DFT results

With r2SCAN, we obtain for orthorhombic Y3ThP4 (Cmmm) an unscreened Drude plasma frequency ħω_p of 3.85 eV, a lowest bare plasma energy over all polarisations of 3.77 eV, a lowest plasmon frequency of 1.13 eV, an interband transition threshold of 0.41 eV, a width of the transparency window above the plasmon of 0.37 eV and a fraction of incident sunlight absorbed by an opaque specimen of 63 %. Calculations on V(O) in tetragonal Sr2MgWO6 (8h site at (0.22, 0.29, 0)) with r2SCAN with HSE06 band edges (remark: further charges may be stable) yield an unpaired-spin count for q = +2 of 0.00, an unpaired-spin count for q = +1 of 1 and an unpaired-spin count for q = 0 of 0.00. With r2SCAN, we obtain for monoclinic BaMg3Ag2 (C2/m) a principal EFG component Vzz at the Ba site of -4.82 ×10²¹ V/m², an EFG asymmetry (Ba) of 0.16, a magnitude of CQ(Ba) of 27.5 MHz and a frequency of the uppermost Ba NQR line of 13.8 MHz. With HSE06, we obtain for monoclinic K3MnF6 (P21/c) a calculated direct band gap of 3.61 eV. With r2SCAN+rVV10 with HSE06 band edges, we obtain for Hf(i) in monoclinic HfI4 (C2/c) (growth conditions most conducive to defect formation) (remark: further charges may be stable) an E_f(q = +4, EF = E_VBM) of -2.96 eV, an E_f(q = +3, EF = E_VBM) of -2.52 eV, an E_f(q = +2, EF = E_VBM) of -1.59 eV, an E_f(q = +1, EF = E_VBM) of -0.08 eV, an E_f(q = 0, EF = E_VBM) of 2.01 eV and an E_f(q = -1, EF = E_VBM) of 4.50 eV. Calculations on tetragonal CSe2 (P42/mnm) (p = 0.5 GPa, P41212 before relaxation) with rVV10 yield an enthalpy difference with respect to the Cmce structure of 25.14 meV/atom. With r2SCAN+rVV10, we obtain for the MgS(100)/Ba2NF(10-14) interface an interfacial work of separation of 0.71 J/m², a shortest interfacial contact distance of 2.04 Å and an interface dipole Δ of 1.50 eV. With r2SCAN, we obtain for monoclinic YPdF7 (P21/c) an Y 4d orbital occupancy per atom of 0.9, a normalized first moment of the occupied Y 4d projected density of states about the VBM of -3.16 eV, a Pd 4d orbital occupancy per atom of 7.5, a normalized first moment of the occupied Pd 4d projected density of states about the VBM of -3.41 eV, a F 2p orbital occupancy per atom of 5.5 and a normalized first moment of the occupied F 2p projected density of states about the VBM of -2.53 eV. Calculations on tetragonal ordered MgTe0.25Se0.5S0.25 (P-4m2) (calculated at 600 K) with r2SCAN+rVV10 yield an a-axis κph within one 100 nm crystallite of 3.6 W/mK, a b-axis κph within one 100 nm crystallite of 3.6 W/mK and a lattice thermal conductivity along the c axis within a single 100 nm grain of 1.6 W/mK. With PBEsol, we obtain for trigonal MgPb3Sn2S6 (P3m1) an enthalpy of formation of -0.66 eV per atom. With PBEsol, we obtain for trigonal BaLaCu2Bi2 (P-3m1) an enthalpy of formation of -0.57 eV per atom. With TASK, we obtain for stannite-type CuZn2InS4 (+1.6% strain applied along the [110] axis) a calculated VBM–CBM gap of 1.81 eV.